DFT results

Cu3SiO4 (Cmme)
functional: r2SCAN+U
unit cell volume (32 atoms): 401.9 Å³

KBPO4F (Cc)
functional: r2SCAN0
unit cell volume (32 atoms): 407.0 Å³
volume per atom: 12.72 Å³

Na5BiO5 (C2/m)
functional: r²SCAN
unit cell volume (22 atoms): 301.6 Å³

GaAl5P3Sb3 (Pmm2)
functional: PET-OMAD-S (machine-learned potential)
unit-cell volume (Z = 1): 291.0 Å³

Zr3Al (Pmmn)
functional: r2SCAN+D3(BJ)
unit-cell volume (8 atoms): 166.9 Å³

YAlN2 (P4/mmm)
functional: PET-OMat-S (machine-learned potential)
conventional cell volume (4 atoms): 48.87 Å³
volume per atom: 12.22 Å³

In3AsSb2 (C2/m)
functional: PET-MAD-S 1.6 (machine-learned potential)
volume of the conventional unit cell (Z = 4): 652.1 Å³
volume per atom: 27.17 Å³

NiPtCuAl (Pmmm)
functional: SevenNet-l3i5 (machine-learned potential)
conventional cell volume: 52.07 Å³
number of formula units Z: 1

LiLuPb (P-62m)
functional: r²SCAN
unit cell volume: 206.9 Å³
number of atoms in the cell: 9

La7Ni4B9 (C2/m)
functional: GGA-PBE
conventional cell volume (40 atoms): 752.8 Å³
volume per atom: 18.82 Å³

elemental barium-I
functional: LAK
volume of the conventional unit cell (2 atoms): 137.2 Å³
volume per atom: 68.61 Å³

SrSc2TiS6 (P21/c)
functional: r²SCAN
volume of the conventional unit cell (Z = 8): 1737 Å³